Simulation summary

r2SCAN+rVV10 predicts that Y4Cu3Bi8 [P-4m2] has a density ρ of 9.60 g/cm³.
Experimentally, ZnTi1.5O4 (alloy, spinel, Fd-3m) has a density of 4.52 g/cm³ (X-ray density). DFT-r2SCAN gives O8 Ti3 Zn2 [P2_1/c] a density ρ of 5.03 g/cm³, an energy above the convex hull of competing phases of 69 meV atom⁻¹ and a cohesive energy E_c of 5.81 eV/atom.